HISS+SOC predicts that orthorhombic W₃TiC₄ in Pmm2 has a calculated bandgap energy of 0.00 eV. r²SCAN predicts that orthorhombic Mg₂InVN₄ in Pmn2₁ (remark: signs depend on the cell's orientation) has an ionic contribution to the clamped EO tensor element r51 of -0.41 pm/V, an ionic contribution to the clamped EO tensor element r23 of 0.09 pm/V, an ionic contribution to the clamped EO tensor element r13 of -0.16 pm/V, an ionic contribution to the clamped EO tensor element r33 of -0.34 pm/V and an ionic contribution to the clamped EO tensor element r42 of -0.01 pm/V. GGA-PBEsol predicts that hexagonal Sc₂Mn₃Fe in P6₃/mmc has a polycrystalline shear wave velocity of 2.907 km/s and a ΘD (elastic) of 411.6 K. r²SCAN predicts that tetragonal La₂NiPtN in P4/mmm has an imaginary part of the interband dielectric function at 3 eV of 9.4 and an imaginary part of the interband dielectric function at 5 eV of 8.2. r2SCAN+U gives monoclinic BaZnFeF₇ in P2₁/c a mean Bader effective charge QB of Ba of 1.77 e, a mean Bader effective charge QB of Zn of 1.52 e, a mean Bader effective charge QB of Fe of 2.13 e and a mean Bader effective charge QB of F of -0.77 e. HSE06 gives cubic Ca₂Sn a calculated bandgap energy of 1.05 eV. Measurements on Ca2Sn (Pnma) find a band gap of 0.9 eV (298 K, from conductivity slope or optical absorption edge, not stated which). r2SCAN+U gives AgCuRhO4 in Imma a total magnetic moment per atom of 0.14 Bohr magnetons per atom. r2SCAN+rVV10 gives the monoclinic Cs₂SiSe₂S(010) surface in C2/m a surface energy σ of 0.24 J m-2.